DFT results

Calculations on Ca2AgSbSe4 [P2/m] with r2SCAN+rVV10 yield a volume of 24.9 Å³/atom. With DFT (r2SCAN), we obtain for plutonium oxyfluoride [P4/nmm] a net moment of 0.00 μB/atom. With DFT (r2SCAN), we obtain for CoRhTe6 [R-3] a states at Fermi level with spin-orbit coupling of 0.35 per eV per atom. With DFT (PBEsol), we obtain for ordered Ba2Mg0.5Cd0.5Bi2 [Cm] a transverse speed of sound in a polycrystal of 1.540 km/s and an elastic Debye temperature of 150.9 K. With DFT (r2SCAN), we obtain for ordered Hg0.2Cd0.8S [I-4m2] a net moment of 0.00 μB/atom. With DFT (r2SCAN), we obtain for Ti6C3N2 [C2/m] a rms displacement along one axis at 0 K (Ti) of 0.036 Å, a rms displacement along one axis at 0 K (C) of 0.050 Å and a rms displacement along one axis at 0 K (N) of 0.049 Å. With DFT (r2SCAN), we obtain for Ba2InO3Cl [P4/nmm] a mean electron mass of 0.39 m_e. With r2SCAN+U, we obtain for titanium(III) fluoride [C2/c] an elastic constant (C46) of -16.8 GPa. Calculations on free holes in Rh3InPbS2 [R-3m] with r2SCAN + SOC (remark: The undoped crystal's own electrons and holes change the coefficient by 10 μV/K or more up to 10²¹ per cm³ at 300 K, up to 10²¹ at 600 K and up to 10²¹ at 900 K, and the second set's often at heavier doping and lower temperature too. Those values, of which some even have their sign reversed, hang on the overlap, and on giving electrons and holes the same relaxation time. r2SCAN can close a real gap. HSE06 gives these bands no gap) yield a highest power factor over relaxation time (300 K) of 1.3 ×10¹⁰ W/(m K² s), a highest power factor over relaxation time (600 K) of 3.6 ×10¹⁰ W/(m K² s) and a highest power factor over relaxation time (900 K) of 5.8 ×10¹⁰ W/(m K² s). With SevenNet-l3i5 (machine-learned potential), we obtain for ordered Pd3In1.5Ga0.5Hf [Cmmm] a volume of 18.0 Å³/atom. Calculations on K2GeClBr5 [I4mm] with hybrid DFT (HSE06) yield a calculated smallest direct gap of 2.025 eV. With r2SCAN+rVV10, we obtain for La4IrTeS2 [P2/m] a permittivity at 633 nm (ε1) of 5.5 and a permittivity at 633 nm (ε2) of 3.7. Calculations on FeNi2Sn3 [Cmmm] with DFT (r2SCAN) yield a volume of 17.5 Å³/atom. With DFT (r2SCAN), we obtain for YSc5In2 [Pbam] a mean Bader basin volume (Y) of 20.6 Å³, a mean Bader basin volume (Sc) of 17.6 Å³ and a mean Bader basin volume (In) of 41.1 Å³. With r2SCAN + SOC, we obtain for ordered Hf0.25Zr0.75Fe2 [R3m] an orbital moments (spins along c, Hf) of -0.028 μB. With r2SCAN + SOC, we obtain for AgCuHgSnS4 [I-4] (remark: The undoped crystal's own electrons and holes change the coefficient by 10 μV/K or more up to 10¹⁹ per cm³ at 300 K, up to 10²⁰ at 600 K and up to 10²⁰ at 900 K, and the second set's often at heavier doping and lower temperature too. Those values, of which some even have their sign reversed, hang on the gap, and on giving electrons and holes the same relaxation time. r2SCAN usually makes a gap too narrow. HSE06 gives these bands a gap of 0.72 eV) a undoped Seebeck coefficient with scattering by density of states (300 K) of -25 μV/K, a undoped Seebeck coefficient with scattering by density of states (600 K) of -23 μV/K and a undoped Seebeck coefficient with scattering by density of states (900 K) of -24 μV/K.